DFT-r2SCAN predicts that CaCoGe<sub>3</sub> (space group Cmmm) has a cell volume V (Z = 4) of 369.0 Å³. DFT-PBE gives AlGaO3 (space group R3c) a cell volume V (hexagonal axes) of 285.3 Å³, a number of atoms in the cell of 30 and a volume per atom of 9.510 Å³. DFT-PBEsol predicts that RbNiBr<sub>3</sub> (rubidium nickel tribromide) (space group P6<sub>3</sub>/mmc) (remark: not the ground state) has a cell volume V of 278.6 Å³ and a number of formula units Z of 2. r²SCAN+rVV10 gives Hg2CdBe3Te6 (space group I-42d) a cell volume V (Z = 4) of 1330 Å³.